Calculated properties

According to r²SCAN + SOC, holes in HfTi₂Pd₄As₄ [Pm] (remark: The undoped crystal's own electrons and holes change the coefficient by 10 μV/K or more up to 10²⁰ per cm³ at 300 K, up to 10²¹ at 600 K and up to 10²¹ at 900 K, and the second set's often at heavier doping and lower temperature too. Those values, of which some even have their sign reversed, hang on the overlap, and on giving electrons and holes the same relaxation time. r2SCAN can close a real gap. HSE06 gives these bands no gap) has a S at carrier concentration 1e+18 cm⁻³ and T = 900 K of 27 uV/K, a S at carrier concentration 1e+19 cm⁻³ and T = 900 K of 28 uV/K, a S at carrier concentration 1e+20 cm⁻³ and T = 900 K of 32 uV/K and a S at carrier concentration 1e+21 cm⁻³ and T = 900 K of 58 uV/K. According to HSE06 + SOC, holes in Sr2ZnTe2F2 [P-4m2] has a S at carrier concentration 1e+18 cm⁻³ and T = 900 K of 724 uV/K, a S at carrier concentration 1e+19 cm⁻³ and T = 900 K of 526 uV/K, a S at carrier concentration 1e+20 cm⁻³ and T = 900 K of 334 uV/K and a S at carrier concentration 1e+21 cm⁻³ and T = 900 K of 158 uV/K. According to HSE06 + SOC, holes in PbB₂O₃F₂ [P31m] has a S at carrier concentration 1e+18 cm⁻³ and T = 900 K of 840 uV/K, a S at carrier concentration 1e+19 cm⁻³ and T = 900 K of 642 uV/K, a S at carrier concentration 1e+20 cm⁻³ and T = 900 K of 444 uV/K and a S at carrier concentration 1e+21 cm⁻³ and T = 900 K of 249 uV/K. According to r²SCAN + SOC, holes in Na₂HPO₄ (disodium phosphate) [P2₁/c] (remark: The holes are so heavy that they may hop rather than move in bands, which the calculation assumes) has a S at carrier concentration 1e+18 cm⁻³ and T = 900 K of 869 uV/K, a S at carrier concentration 1e+19 cm⁻³ and T = 900 K of 670 uV/K, a S at carrier concentration 1e+20 cm⁻³ and T = 900 K of 472 uV/K and a S at carrier concentration 1e+21 cm⁻³ and T = 900 K of 273 uV/K. According to HSE06 + SOC, holes in La₂W₃O₁₂ (lanthanum(III) tungstate) [C2/c] (remark: The holes are so heavy that they may hop rather than move in bands, which the calculation assumes) has a S at carrier concentration 1e+18 cm⁻³ and T = 900 K of 832 uV/K, a S at carrier concentration 1e+19 cm⁻³ and T = 900 K of 633 uV/K, a S at carrier concentration 1e+20 cm⁻³ and T = 900 K of 435 uV/K and a S at carrier concentration 1e+21 cm⁻³ and T = 900 K of 238 uV/K. According to r²SCAN + SOC, holes in Ag₂MgGeS₄ [I4̄] has a S at carrier concentration 1e+18 cm⁻³ and T = 900 K of 820 uV/K, a S at carrier concentration 1e+19 cm⁻³ and T = 900 K of 621 uV/K, a S at carrier concentration 1e+20 cm⁻³ and T = 900 K of 423 uV/K and a S at carrier concentration 1e+21 cm⁻³ and T = 900 K of 224 uV/K. At the HSE06 + SOC level, electrons in La2(CN2)NCl [Cmmm] shows a S at carrier concentration 1e+18 cm⁻³ and T = 900 K of -658 uV/K, a S at carrier concentration 1e+19 cm⁻³ and T = 900 K of -460 uV/K, a S at carrier concentration 1e+20 cm⁻³ and T = 900 K of -270 uV/K and a S at carrier concentration 1e+21 cm⁻³ and T = 900 K of -109 uV/K. At the r²SCAN + SOC level, holes in tetragonal double perovskite Sr₂CaWO₆ shows a S at carrier concentration 1e+18 cm⁻³ and T = 900 K of 898 uV/K, a S at carrier concentration 1e+19 cm⁻³ and T = 900 K of 699 uV/K, a S at carrier concentration 1e+20 cm⁻³ and T = 900 K of 501 uV/K and a S at carrier concentration 1e+21 cm⁻³ and T = 900 K of 303 uV/K.